[DFT (r2SCAN)] Ti3Pt5 on Ga2AsSb(001): interfacial energy σ = 0.83 J m-2
[DFT (r2SCAN)] Mo3Ge on InGaP2(001): interfacial energy σ = 0.70 J m-2
[DFT (r2SCAN)] VPd₃ contact on CdSe(0001): interfacial energy σ = 0.73 J m-2
[DFT (r2SCAN)] Eu on Ge(110): interfacial energy σ = -2.02 J m-2
[DFT (r2SCAN)] α-FeSi₂ contact on Si(111), with interfacial Cl: interfacial energy σ = 1.12 J m-2
[DFT (r2SCAN)] Mg5Ga2 on diamond(001): interfacial energy σ = 4.12 J m-2
[DFT (r2SCAN)] Lu₅Si₃ contact on Si(001), with interfacial Be: interfacial energy σ = 0.85 J m-2
[DFT (r2SCAN)] YPb3 on ZnO(10-10): interfacial energy σ = -2.47 J m-2
[DFT (r2SCAN)] Zr6FeAl2 on AlGaN2(000-1): interfacial energy σ = 0.06 J m-2
[DFT (r2SCAN)] Sc5Si3 on GaAs(001): interfacial energy σ = -0.51 J m-2
[DFT (r2SCAN)] HfSi contact on AlGaAs₂(001): interfacial energy σ = 1.02 J m-2